Computed values

Calculations on KMnCl₄ (space group #41) with r2SCAN+U yield a unit cell volume of 744.5 Å³, a number of atoms in the cell of 24 and a volume per atom of 31.02 Å³.
Calculations on Ge₂AsP₃ (space group #62) with r²SCAN yield a unit-cell volume of 573.1 Å³ and a number of formula units Z of 4.
With r2SCAN+rVV10, we obtain for Zn(NH₃)₂Se₄ (space group #4) a unit-cell volume of 378.6 Å³, a number of formula units Z of 2 and a volume per atom of 14.56 Å³.
With r²SCAN, we obtain for YbHfRe₄ (space group #164) a unit-cell volume of 210.6 Å³, a number of atoms in the cell of 12 and a volume per atom of 17.55 Å³.